1. cubic UOs3 (space group Pm-3m): r²SCAN ε1 at 633 nm 11, optical dielectric constant (imaginary part, 633 nm) 36
2. hexagonal ScBC (space group P6_3/mmc): r²SCAN ε1 at 633 nm -1.8, optical dielectric constant (imaginary part, 633 nm) 19
3. orthorhombic Mo2Rh6Pt (space group Fmmm): r²SCAN ε1 at 633 nm -18, optical dielectric constant (imaginary part, 633 nm) 47
4. rhombohedral Zn2Ga5 (space group R-3m): r²SCAN ε1 at 633 nm -37, optical dielectric constant (imaginary part, 633 nm) 18